DFT results

ZnSnSe2 (P3m1) by PET-MAD-S 1.6+D3(BJ) (machine-learned potential) → lowest zone-center optical phonon frequency (negative if imaginary) 17.89 1/cm
Al5IrLa (P4/mmm) by PBEsol → lowest zone-center optical phonon frequency (negative if imaginary) 118.8 1/cm, phonon-limited basal-plane resistivity at 300 K 10.40 μΩ·cm, ρph(300 K) along c 29.08 μΩ·cm, electron-phonon coupling strength λ 0.243, mean free path of electrons at 300 K 14.28 nm
Bi2Ti4O11 (C2/m), +1% biaxial strain in the (001) plane by HSE06 → lowest zone-center optical phonon frequency (negative if imaginary) -69.96 1/cm
LuSe2 (C2/m) by PBEsol → lowest zone-center optical phonon frequency (negative if imaginary) 52.06 1/cm, orientationally averaged electronic relative permittivity εr,∞ 9.548, mean long-wavelength refractive index 3.090
Sn2Cd2AsSb3 (C2), uniaxial strain ε = +1.5% along [100] by PBEsol → lowest zone-center optical phonon frequency (negative if imaginary) 33.39 1/cm
Al3PdSr (I4mm) by HSE06 → lowest zone-center optical phonon frequency (negative if imaginary) 105.3 1/cm
TiPt2In (Fm-3m), on the lattice of TiNi2In by r2SCAN → lowest zone-center optical phonon frequency (negative if imaginary) 100.6 1/cm
Tl2NaKBr4 (P2/m) by PBEsol → lowest zone-center optical phonon frequency (negative if imaginary) 25.65 1/cm, orientationally averaged electronic relative permittivity εr,∞ 3.764, mean long-wavelength refractive index 1.940